Calculated properties

RbScSiO4 [R-3]
functional: r²SCAN
theoretical density: 3.35 g/cm3
energy above the convex hull of competing phases: 54 meV atom⁻¹
atomization energy per atom: 6.05 eV per atom

La3Rh9Ga2Ge4 [P-62m]
functional: r²SCAN
theoretical density: 9.36 g/cm3
energy above the convex hull of competing phases: 2 meV atom⁻¹
atomization energy per atom: 5.45 eV per atom
density of states at the Fermi level: 0.41 per eV per atom

HfRhSn [P-62c]
functional: r²SCAN
theoretical density: 11.88 g/cm3
atomization energy per atom: 5.79 eV per atom
density of states at the Fermi level: 0.38 per eV per atom

K3ScBr6 [R3]
functional: r2SCAN+rVV10
theoretical density: 3.07 g/cm3
atomization energy per atom: 3.54 eV per atom

Na3Tc2PdAs3 [Cmme]
functional: r²SCAN
theoretical density: 5.62 g/cm3
energy above the convex hull of competing phases: -26 meV atom⁻¹
atomization energy per atom: 3.63 eV per atom
density of states at the Fermi level: 0.30 per eV per atom

Au3TaTe4 [P-43m]
functional: r2SCAN+rVV10
theoretical density: 8.88 g/cm3
energy above the convex hull of competing phases: 5 meV atom⁻¹
atomization energy per atom: 3.92 eV per atom

lithium trisilicate (Li2Si3O7) [C2]
functional: r²SCAN
theoretical density: 2.31 g/cm3
atomization energy per atom: 5.91 eV per atom

InHf2N3 [R-3m]
functional: r2SCAN+rVV10
theoretical density: 10.12 g/cm3
energy above the convex hull of competing phases: 43 meV atom⁻¹
atomization energy per atom: 6.56 eV per atom
density of states at the Fermi level: 0.04 per eV per atom

Ba4TeS3 [Pm-3m]
functional: GGA-PBEsol
theoretical density: 4.647 g/cm3
mean NN distance: 3.256 Å
unit-cell parameter a: 6.513 Å
average distance d_avg from S to the 6 nearest atoms: 3.256 Å
average distance d_avg from Te to the 6 nearest atoms: 3.256 Å

ReB2-type manganese diboride
functional: GGA-PBEsol
theoretical density: 5.62 g/cm3
density of states at the Fermi level: 0.31 per eV per atom
expt.: MnB2 (P6/mmm): density 5.3 g/cm³

MnTiO2F4 [P1]
functional: r2SCAN+U
theoretical density: 3.74 g/cm3
energy above the convex hull of competing phases: 88 meV atom⁻¹

ThMnCoGa2 [Imm2]
functional: r²SCAN
theoretical density: 8.87 g/cm3
atomization energy per atom: 4.29 eV per atom
density of states at the Fermi level: 0.69 per eV per atom

MgAl2Ge2O8 [Cmce]
functional: r²SCAN
theoretical density: 4.54 g/cm3
energy above the convex hull of competing phases: 40 meV atom⁻¹
atomization energy per atom: 5.59 eV per atom

La3TlO [Pm-3m]
functional: r2SCAN+rVV10
theoretical density: 8.19 g/cm3
energy above the convex hull of competing phases: -59 meV atom⁻¹
atomization energy per atom: 5.15 eV per atom
density of states at the Fermi level: 0.57 per eV per atom

Ba2LaReO6 [I4/m]
functional: r²SCAN
theoretical density: 7.29 g/cm3
energy above the convex hull of competing phases: 31 meV atom⁻¹
atomization energy per atom: 6.08 eV per atom
density of states at the Fermi level: 0.27 per eV per atom

Mn6FeAlSi2 [Cmcm]
functional: r²SCAN
theoretical density: 6.01 g/cm3
atomization energy per atom: 3.90 eV per atom
density of states at the Fermi level: 0.38 per eV per atom

Sc2Co2Ga [Immm]
functional: r²SCAN
theoretical density: 5.88 g/cm3
energy above the convex hull of competing phases: 63 meV atom⁻¹
atomization energy per atom: 4.47 eV per atom
density of states at the Fermi level: 0.58 per eV per atom

LaRu3Si2 [P6/mmm]
functional: r²SCAN
theoretical density: 8.27 g/cm3
energy above the convex hull of competing phases: 96 meV atom⁻¹
density of states at the Fermi level: 0.26 per eV per atom

BaAgP [P4/nmm]
functional: r2SCAN+rVV10
theoretical density: 6.08 g/cm3
energy above the convex hull of competing phases: 139 meV atom⁻¹
atomization energy per atom: 3.73 eV per atom
density of states at the Fermi level: 0.02 per eV per atom

LiPdCuAu [P4/nmm]
functional: r²SCAN
theoretical density: 11.30 g/cm3
energy above the convex hull of competing phases: 42 meV atom⁻¹
atomization energy per atom: 3.54 eV per atom
density of states at the Fermi level: 0.24 per eV per atom

FeZrOF5 [Pm]
functional: r2SCAN+U
theoretical density: 3.80 g/cm3
energy above the convex hull of competing phases: 166 meV atom⁻¹

YCuSn [P6_3mc]
functional: r²SCAN
theoretical density: 6.98 g/cm3
atomization energy per atom: 4.43 eV per atom
density of states at the Fermi level: 0.12 per eV per atom

CaCdSi [P6_3/mmc]
functional: GGA-PBEsol
theoretical density: 4.46 g/cm3
density of states at the Fermi level: 0.15 per eV per atom

Mg2AgAu [P4/mmm]
functional: GGA-PBEsol
theoretical density: 8.430 g/cm3
mean NN distance: 2.828 Å
average distance d_avg from Ag to the 8 nearest atoms: 2.828 Å
average distance d_avg from Au to the 8 nearest atoms: 2.828 Å